Computed values

TiTaB [Cmcm] by DFT (r2SCAN) => number of 3d electrons per titanium atom in filled states 2.8, normalized first moment of the occupied Ti 3d projected density of states about E$_F$ -1.24 eV, number of 5d electrons per tantalum atom in filled states 4.0, normalized first moment of the occupied Ta 5d projected density of states about E$_F$ -2.55 eV, number of 2p electrons per boron atom in filled states 2.6, normalized first moment of the occupied B 2p projected density of states about E$_F$ -4.32 eV
NaSn$_2$As$_2$ [R$\bar{3}$m] by r²SCAN+rVV10 => number of 5s electrons per tin atom in filled states 1.5, normalized first moment of the occupied Sn 5s projected density of states about E$_F$ -6.73 eV, number of 5p electrons per tin atom in filled states 2.3, number of 4s electrons per arsenic atom in filled states 1.7, normalized first moment of the occupied As 4s projected density of states about E$_F$ -10.44 eV, number of 4p electrons per arsenic atom in filled states 3.8
Y$_3$NiIn$_3$Sn$_2$ [P$\bar{6}$2m] by DFT (r2SCAN) => number of 5p electrons per indium atom in filled states 2.2, normalized first moment of the occupied In 5p projected density of states about E$_F$ -3.36 eV, number of 5s electrons per tin atom in filled states 1.3, normalized first moment of the occupied Sn 5s projected density of states about E$_F$ -7.98 eV, number of 5p electrons per tin atom in filled states 3.0, normalized first moment of the occupied Sn 5p projected density of states about E$_F$ -2.79 eV
CrU2N3 [Immm] by DFT (r2SCAN) => number of 3d electrons per chromium atom in filled states 4.5, normalized first moment of the occupied Cr 3d projected density of states about E$_F$ -2.55 eV, number of 6d electrons per uranium atom in filled states 1.9, normalized first moment of the occupied U 6d projected density of states about E$_F$ -3.88 eV, number of 5f electrons per uranium atom in filled states 2.8, normalized first moment of the occupied U 5f projected density of states about E$_F$ -1.29 eV
TiTa$_3$Ge$_2$C$_2$ [P3m1] by DFT (r2SCAN) => number of 4p electrons per germanium atom in filled states 2.9, normalized first moment of the occupied Ge 4p projected density of states about E$_F$ -3.52 eV, number of 2p electrons per carbon atom in filled states 3.3, normalized first moment of the occupied C 2p projected density of states about E$_F$ -4.82 eV
Ag5Al2 [P-1] by DFT (r2SCAN) => number of 4d electrons per silver atom in filled states 9.8, normalized first moment of the occupied Ag 4d projected density of states about E$_F$ -5.37 eV, number of 3p electrons per aluminum atom in filled states 2.6, normalized first moment of the occupied Al 3p projected density of states about E$_F$ -3.70 eV
Li$_2$Cd$_2$TeO$_6$ [C2/m] by DFT (r2SCAN) => number of 4d electrons per cadmium atom in filled states 9.9, Cd 4d-band center vs. VBM (occupied states) -6.52 eV, number of 5s electrons per tellurium atom in filled states 0.7, Te 5s-band center vs. VBM (occupied states) -9.15 eV, number of 5p electrons per tellurium atom in filled states 1.3, Te 5p-band center vs. VBM (occupied states) -4.93 eV
Ca$_2$LaSnO [P4/mmm] by DFT (r2SCAN) => number of 5d electrons per lanthanum atom in filled states 2.3, normalized first moment of the occupied La 5d projected density of states about E$_F$ -2.68 eV, number of 4f electrons per lanthanum atom in filled states 0.2, normalized first moment of the occupied La 4f projected density of states about E$_F$ -3.07 eV, number of 5s electrons per tin atom in filled states 1.5, normalized first moment of the occupied Sn 5s projected density of states about E$_F$ -7.73 eV
K3Y2ScSe6 [C2/m] by r²SCAN+rVV10 => number of 3p electrons per potassium atom in filled states 6.0, K 3p-band center vs. VBM (occupied states) -13.28 eV, number of 4d electrons per yttrium atom in filled states 1.8, number of 3d electrons per scandium atom in filled states 1.6, number of 4p electrons per selenium atom in filled states 4.9, Se 4p-band center vs. VBM (occupied states) -1.68 eV
Cu$_6$Au$_3$Zn [P2$_1$/m] by DFT (r2SCAN) => number of 3d electrons per copper atom in filled states 9.8, normalized first moment of the occupied Cu 3d projected density of states about E$_F$ -2.74 eV, number of 5d electrons per gold atom in filled states 9.8, normalized first moment of the occupied Au 5d projected density of states about E$_F$ -4.95 eV, number of 3d electrons per zinc atom in filled states 10, normalized first moment of the occupied Zn 3d projected density of states about E$_F$ -7.68 eV
CeCoAl [C2/m] by DFT (r2SCAN) => number of 3p electrons per aluminum atom in filled states 2.1, normalized first moment of the occupied Al 3p projected density of states about E$_F$ -2.50 eV